First-principles data

Formula & Space group & Theory & Bulk modulus [GPa] & measured \\
\hline
Cs$_{2}$CuAuI$_{6}$ & I4/mmm, tetragonal & r2SCAN+rVV10 & 16 & - \\
ScRuIrSi$_{2}$ & I$\bar{4}$m2, tetragonal & DFT-r2SCAN & 189 & - \\
FeIr$_{2}$Ni & I$\bar{4}$m2, tetragonal & SevenNet-l3i5 (machine-learned potential) & 305 & - \\
carobbiite (potassium fluoride) & - & r2SCAN+rVV10 & 38 & bulk modulus = 30.5 GPa \\
Y5Ni4AuSnSb4 & I-4 & DFT-r2SCAN & 94 & - \\
TaCoRuGa & F$\bar{4}$3m, cubic & DFT-r2SCAN & 230 & - \\
Ba$_{2}$PtZnC$_{6}$ & P$\bar{6}$m2, hexagonal & r2SCAN+rVV10 & 113 & - \\
SiGe$_{3}$S$_{4}$Se$_{4}$ & P1, triclinic & rVV10 & 18 & - \\
Tl$_{5}$SrTiNbSe$_{8}$ & P2$_{1}$, monoclinic & r2SCAN+rVV10 & 21 & - \\
Zr$_{5}$Ru$_{4}$Cu & P4/mmm, tetragonal & DFT-r2SCAN & 175 & - \\
spinel cadmium indate & Fd$\bar{3}$m, cubic & r2SCAN+rVV10 & 152 & - \\
Ge$_{3}$SiO$_{8}$ & P2$_{1}$/c, monoclinic & DFT-r2SCAN & 265 & - \\